First-principles data

| formula | space group | case | method | remark | result |
|---|---|---|---|---|---|
| MnReF6 | R-3 | - | r2SCAN+U | - | absolute value of the spin moment μ_S at the Mn site (SOC included) 4.26 μB; absolute value of the spin moment μ_S at the Re site (SOC included) 1.44 μB; net spin magnetisation including spin-orbit coupling 2.06 μB per formula unit |
| amorphous Ge24As25Te51 (at.%) | - | - | r2SCAN+rVV10 | a learned potential made the glass; this method failed its lab check; its conductivities tend to be low | κ_AF(300 K) 0.137 W/m·K; heat diffusivity at room temperature 0.109 mm²/s |
| Cu2HfIn | Fm-3m | (110) slab | r2SCAN | - | ΔE_F* (r2SCAN) -2.262 eV |
| V9S8 | P1 | - | r2SCAN+U and HSE06 | signs depend on the cell's orientation | piezoelectric polarisation per unit strain, e11 0.43 C m⁻²; piezoelectric polarisation per unit strain, e12 -0.01 C m⁻²; piezoelectric polarisation per unit strain, e13 -0.04 C m⁻²; piezoelectric polarisation per unit strain, e14 0.24 C m⁻²; piezoelectric polarisation per unit strain, e15 -0.59 C m⁻²; piezoelectric polarisation per unit strain, e16 -0.17 C m⁻² |